compound; space group; method; result
TaNb6Mo3; P21/m; r²SCAN; states at Fermi level with spin-orbit coupling 0.93 per eV per atom
Ga1 Te1 Y2; P63/mmc; GGA-PBEsol; bulk modulus 62 GPa